Simulation summary

According to r²SCAN, NbMoGaC (niobium molybdenum gallium carbide) [P3̄m1, trigonal] has a size of the Mo NMR quadrupolar coupling CQ of 0.183 MHz, a position of the highest-frequency peak in the molybdenum NQR spectrum of 0.055 MHz, an EFG tensor eigenvalue Vzz for Ga of -12.7 ×10²¹ V/m², a Ga-site field-gradient asymmetry parameter of 0.00, a size of the Ga NMR quadrupolar coupling CQ of 52.7 MHz and a position of the highest-frequency peak in the gallium NQR spectrum of 26.4 MHz.
At the r²SCAN level, Ru2Sn3 [P-4c2] shows an orbital-resolved DOS at EF for Ru 4d (eV⁻¹ per Ru atom) of 0.070, an orbital-resolved DOS at EF for Sn 5s (eV⁻¹ per Sn atom) of 0.003 and an orbital-resolved DOS at EF for Sn 5p (eV⁻¹ per Sn atom) of 0.010.
At the r²SCAN level, RhPtCuZn [F-43m] (remark: metallic, and in good metals electrons carry most of the heat) shows a bulk modulus divided by modulus of rigidity of 3.35, a vl of 4.66 km s⁻¹, a transverse speed of sound of 2.15 km s⁻¹, a mean sound velocity vm of 2.42 km s⁻¹, a Debye temperature (ΘD) of 304 K and a minimum lattice thermal conductivity of 0.89 W/m·K.
According to r2SCAN+rVV10, Nd₂EuS₄ (neodymium europium sulfide) [I4̄2d, tetragonal] has a density of 5.96 g/cm3 and a decomposition energy (negative if stable) of -21 meV/atom.
At the r2SCAN+U level, Li₂InVF₆ (lithium indium vanadium fluoride) [P1, triclinic] shows an E_hull of 72 meV/atom and a density of 3.49 g/cm3.
According to r²SCAN, NaTl2AlF6 [Fm-3m] (remark: without LO-TO splitting) has a highest Γ-point phonon frequency of 553 cm⁻¹.
According to the study of adsorption in HSE06+D4 (starting from r2SCAN+rVV10's structures), the (103) facet of AgZn₂BO₄ [I4̄2m, tetragonal] has an energy of adsorption of CO from the D4-corrected HSE06 hybrid functional of -1.35 eV.
At the r2SCAN+rVV10 level, La₄Ag₃Sb₈ (lanthanum silver antimonide) [I4̄2m, tetragonal] shows a ΔEf of -0.85 eV per atom.